Calculated properties

According to r2SCAN, Ta3Ti2W3 (No. 71) has a unit cell volume (Z = 2) of 269.5 Å³ and a volume per atom of 16.84 Å³.

At the PBEsol level, NaTlO2 (R-3m) shows a volume of the conventional unit cell (hexagonal axes) of 161.9 Å³, a number of atoms in the cell of 12 and a volume per atom of 13.50 Å³.

At the r2SCAN level, CaZr4N5 (No. 87) shows a cell volume (20 atoms) of 247.0 Å³.

At the r2SCAN level, LaYLuScO6 (R3) shows a volume of the conventional unit cell (hexagonal axes) of 476.8 Å³, a number of atoms in the cell of 30 and a volume per atom of 15.89 Å³.

According to r2SCAN, delafossite copper aluminum oxide (No. 166) has a unit-cell volume (hexagonal axes, 12 atoms) of 118.6 Å³.

According to r2SCAN, LiZnF3 (Pnma) has a unit cell volume of 203.2 Å³ and a number of formula units Z of 4.

At the AM05 level, NaBa2AgBr6 (No. 146) shows a volume of the unit cell (hexagonal axes) of 1051 Å³ and a number of atoms in the cell of 30.

According to r2SCAN+U+rVV10, C14H18N2Ni2O14 (P-1) has a unit-cell volume of 446.5 Å³ and a number of atoms in the cell of 50.

At the r2SCAN level, FrHgF3 (No. 221) shows a unit cell volume of 98.25 Å³, a number of atoms in the cell of 5 and a volume per atom of 19.65 Å³.

At the r2SCAN level, Hf2Pt3Au (No. 99) shows a cell volume V (Z = 1) of 104.5 Å³.

According to non-SCC DFTB (tight binding), β-silicon nitride has a conventional cell volume (Z = 2) of 146.5 Å³.

At the LDA level, SrCa7 (No. 187) shows a unit cell volume of 309.9 Å³ and a number of formula units Z of 1.